Crystal  Symmetry  Theory  Calculated gap of one spin [eV]
K3Mn4F12  Im-3m  HSE06  9.19